Computed values

HSE06 with r2SCAN's spin-orbit shift predicts that BiOCl on PtSSe has a calculated band gap of PtSSe of 2.11 eV and a calculated band gap of BiOCl of 3.51 eV. HSE06 with r2SCAN's spin-orbit shift predicts that Sb2Te3 on GeH has a calculated band gap of GeH of 1.95 eV and a calculated band gap of Sb2Te3 of 0.718 eV. HSE06 with r2SCAN's spin-orbit shift predicts that a ZnPS3/MoS2 van der Waals heterostructure has a calculated band gap of MoS2 of 2.07 eV and a calculated band gap of ZnPS3 of 3.43 eV. HSE06 with r2SCAN's spin-orbit shift predicts that a PbO/SnS van der Waals heterostructure has a calculated band gap of SnS of 2.13 eV and a calculated band gap of PbO of 3.56 eV.